PBEsol run on NaAg2 (Fd-3m), +1.5% biaxial strain in the (001) plane, other dimensions held finished: nearest-neighbor distance averaged over all atoms = 2.953 Å, shortest center-to-vertex distance in the Na coordination polyhedron = 3.264 Å, first-shell Na bond distance (max.) = 3.434 Å